Crystal, Symmetry, Functional, Remark, Result
Cr2TiS4, C2/m, HSE06, -, net moment 6.02 μB per formula unit
VLiF5, #15, r²SCAN+U, the magnetic order is undecided, magnetic moment 1.00 μB/formula unit
RbHgCO3F, #187, r2SCAN, -, net magnetic moment per formula unit 0.00 μB
Bi2Au3Cs3, #72, r2SCAN, -, magnetic moment per formula unit 0.00 μB
MnCoN2, #122, r2SCAN, -, magnetic moment 0.00 μB per formula unit
Sn2Ru8Ta3Ti3, #221, r²SCAN+rVV10, the magnetic order is undecided, magnetic moment 0.73 μB per formula unit
InZnCuF6, #146, r2SCAN, -, magnetic moment 0.00 μB per formula unit
Ni7Rh, #225, r2SCAN, -, net magnetic moment 6.16 μB/formula unit
CrCs2ClBr5, #107, r2SCAN, another spin order may be lower, total spin moment per formula unit 2.11 μB
BaLa2O4, Fd-3m, r2SCAN, -, total spin moment 0.00 μB/formula unit
ThFeC, P42/mmc, r2SCAN, -, net moment 0.00 μB/formula unit
Co4Ge, #87, r2SCAN, -, total magnetic moment 6.66 μB per formula unit
Sn3O2F2, #11, r²SCAN+rVV10, -, total spin moment 0.00 μB/formula unit
Ru5V6Nb, #65, r2SCAN, -, total magnetic moment 1.96 μB per formula unit
Cu16ZnGa6ZrB8S32, I-4, r²SCANh, -, total spin moment 0.00 μB/formula unit
Pt3Fe5, #139, SCAN+rVV10, -, magnetic moment per formula unit 16.34 μB
InCoHf2, #123, WC, -, magnetic moment 0.94 μB per formula unit
GaRhMn, #62, HSE06, not the ground state, magnetic moment per formula unit 4.01 μB
Bi2YTe4, #166, rev-vdW-DF2, -, total magnetic moment 0.00 μB per formula unit
LiAgFeTe2, C2/m, RPBE, not the ground state, magnetic moment per formula unit 3.19 μB
epsilon carbide (Fe3C), -, LDA, -, total spin moment 5.3 μB/formula unit
GaCo7, #139, HSEsol, another spin order may be lower, magnetic moment 12.54 μB per formula unit
Cs3RbO2, R-3m, r2SCAN, -, net moment 0.00 μB per formula unit
Ta2CrCN2, #139, optB88-vdW, another spin order may be lower, net moment per formula unit 1.61 μB
Cu2Co3, #166, PBEsol, another spin order may be lower, total magnetic moment 4.81 μB/formula unit
CoO2H, R-3m, r²SCAN+U, -, magnetic moment per formula unit 0.00 μB
Al2CoNa4O6, #58, PBE+U, another spin order may be lower, net moment per formula unit 3.00 μB
NaAc2SbO6, P21/c, r2SCAN, -, total magnetic moment 0.00 μB per formula unit
BaSCNCl, #11, HSE06, -, magnetic moment per formula unit 0.00 μB
KSi25P5, #44, r²SCAN+rVV10, -, total spin moment per formula unit 0.00 μB
Ga3Pt2, #166, r²SCAN+rVV10, -, total spin moment per formula unit 0.00 μB
V2Pb3SrO8, #38, PBEsol, another spin order may be lower, magnetic moment per formula unit 1.74 μB